{"compound": "TeSe", "space_group": "P3_121", "system": "(10-12) surface", "method": "r2SCAN+rVV10", "surface energy [J/m²]": 0.30}
{"compound": "TaNb3Be4B4", "space_group": "Pmm2", "system": "(111) surface", "method": "DFT-r2SCAN", "surface energy [J/m²]": 3.59}
{"compound": "SnGe2Si", "space_group": "I-42d", "system": "(213) surface", "method": "DFT-r2SCAN", "remark": "may be polar", "surface energy [J/m²]": 1.11}
{"compound": "VPd2", "space_group": "Immm", "system": "(011) surface, ending in Pd over V", "method": "DFT-r2SCAN", "surface energy [J/m²]": 2.17}
{"compound": "manganese zirconium chloride (MnZr2Cl6)", "space_group": "P-3m1", "system": "(0001) surface", "method": "r2SCAN+U+rVV10", "surface energy [J/m²]": 0.14}
{"compound": "PdSbAs", "space_group": "P2_13", "system": "(201) surface", "method": "DFT-r2SCAN", "surface energy [J/m²]": 0.95}
{"compound": "CeMg2Ni9 intermetallic", "space_group": "R-3m", "system": "(01-12) surface, terminated by 3 Ni over Mg", "method": "DFT-r2SCAN", "surface energy [J/m²]": 1.97}
{"compound": "Ti3Ru3AsP2", "space_group": "Cm", "system": "(31-1) surface", "method": "r2SCAN+rVV10", "surface energy [J/m²]": 2.15}
{"compound": "magnesium zinc selenide (Mg4ZnSe5)", "space_group": "P2_1", "system": "(10-1) surface", "method": "DFT-r2SCAN", "surface energy [J/m²]": 0.47}
{"compound": "lanthanum copper oxide (LaCuO3)", "space_group": "P2_1/c", "system": "(100) surface, thickness t = 12.8 Å", "method": "DFT-PBEsol", "surface energy [J/m²]": 0.68}
{"compound": "rubidium zinc selenide (Rb2Zn3Se4)", "space_group": "Ibam", "system": "(001) surface", "method": "DFT-r2SCAN", "remark": "may be polar", "surface energy [J/m²]": 0.90}
{"compound": "Sr2CaGe2N2", "space_group": "P2_1/m", "system": "(11-1) surface", "method": "DFT-r2SCAN", "surface energy [J/m²]": 0.79}
{"compound": "AcScTeO6", "space_group": "P312", "system": "(11-20) surface, thickness t = 10.7 Å", "method": "HISS", "remark": "doubtful: it includes the strain energy of another functional's geometry", "surface energy [J/m²]": 1.35}
{"compound": "Os2TiAl intermetallic", "space_group": "Fm-3m", "system": "(331) surface", "method": "DFT-r2SCAN", "surface energy [J/m²]": 3.04}
{"compound": "LiGaSiSe4", "space_group": "I-4", "system": "(211) surface", "method": "r2SCAN+rVV10", "surface energy [J/m²]": 0.70}
{"compound": "calcium indium telluride (Ca3InTe4)", "space_group": "Pm-3m", "system": "(210) surface", "method": "DFT-r2SCAN", "surface energy [J/m²]": 0.45}